{"compound": "LiBa2NF2", "space_group": "No. 71", "method": "r2SCAN meta-GGA", "total spin moment [μB per formula unit]": 0.00}
{"compound": "Ra3BiO3Br3", "space_group": "No. 11", "method": "r2SCAN+rVV10", "total spin moment [μB per formula unit]": 0.00}
{"compound": "ZrMoAl", "space_group": "No. 38", "method": "r2SCAN meta-GGA", "total spin moment [μB per formula unit]": 0.00}
{"compound": "V2AgAl", "space_group": "No. 129", "method": "r2SCAN meta-GGA", "total spin moment [μB per formula unit]": 0.23}
{"compound": "GdIr3B3Si", "space_group": "P63/m", "method": "PBE+U", "remark": "another spin order may be lower", "total spin moment [μB per formula unit]": 7.05}
{"compound": "Tl2CdSe2", "space_group": "P-4m2", "method": "r2SCAN+rVV10", "total spin moment [μB per formula unit]": 0.00}
{"compound": "Hf2CoCu", "space_group": "Fm-3m", "method": "r2SCAN meta-GGA", "total spin moment [μB per formula unit]": 0.46}
{"compound": "K2SrHgF8", "space_group": "No. 10", "method": "r2SCAN meta-GGA", "total spin moment [μB per formula unit]": 2.00}
{"compound": "Na2SrVO(PO4)2", "space_group": "No. 62", "method": "r2SCAN+U", "total spin moment [μB per formula unit]": 1.00}
{"compound": "TlCdMnBr5", "space_group": "No. 15", "method": "r2SCAN+U+rVV10", "total spin moment [μB per formula unit]": 0.00}
{"compound": "PbCu11Zn6AlGe5Se24", "space_group": "P1", "method": "HSE06 hybrid DFT", "total spin moment [μB per formula unit]": 0.00}
{"compound": "CaPb2Bi2", "space_group": "No. 166", "method": "DFT (PBEsol)", "total spin moment [μB per formula unit]": 0.00}
{"compound": "Ge2MoSiO6", "space_group": "No. 146", "method": "r2SCAN meta-GGA", "remark": "another spin order may be lower", "total spin moment [μB per formula unit]": 2.0}
{"compound": "Cd2Sn2SbP3", "space_group": "No. 5", "method": "r2SCAN+rVV10", "total spin moment [μB per formula unit]": 0.00}
{"compound": "Hf2VS6", "space_group": "R-3", "method": "AM05+SOC", "remark": "another spin order may be lower", "total spin moment [μB per formula unit]": 1.00}
{"compound": "ScZr2N2S2", "space_group": "No. 166", "method": "rev-vdW-DF2", "total spin moment [μB per formula unit]": 0.00}